Computed values

| Formula | Space group | Functional | Result |
|---|---|---|---|
| U2CaSrO8 | P2/m, No. 10 | DFT-PBEsol | cell volume 156.3 Å³; number of formula units Z 1 |
| AlGaNAs | P3m1, No. 156 | revPBE | unit cell volume (4 atoms) 70.87 Å³ |
| MgFeMnV | P-43m, No. 215 | PET-OMat-S (machine-learned potential) | unit cell volume 219.4 Å³; number of formula units Z 4 |
| HgMo2Ta7 | P4/nmm, No. 129 | r2SCAN+rVV10 | volume of the conventional unit cell 352.0 Å³; number of atoms in the cell 20 |
| LiY2Cu2 | P4/mbm | PET-OMat-S (machine-learned potential) | unit cell volume 212.7 Å³; number of formula units Z 2 |
| RuCoF6 | P312, No. 149 | DFT-r2SCAN | unit cell volume (Z = 1) 94.62 Å³ |
| V3Lu2Ge4 | Pnma, No. 62 | DFT-r2SCAN | conventional cell volume 609.5 Å³; number of formula units Z 4; volume per atom 16.93 Å³ |
| AlN | Fm-3m | PET-OMat-S (machine-learned potential) | unit cell volume (8 atoms) 67.34 Å³ |
| SmNaS2 | R-3m, No. 166 | PET-OMat-S (machine-learned potential) | cell volume V (hexagonal axes) 288.9 Å³; number of atoms in the cell 12; volume per atom 24.08 Å³ |
| As4Se3 | Pnma | r2SCAN+D3(BJ) | cell volume 795.4 Å³; number of formula units Z 4 |
| GaZr6Sb | Pm-3, No. 200 | DFT-PBEsol | conventional cell volume 166.1 Å³; number of atoms in the cell 8 |
| FeCo4Zn | Cmmm | DFT-r2SCAN | unit-cell volume (12 atoms) 136.7 Å³ |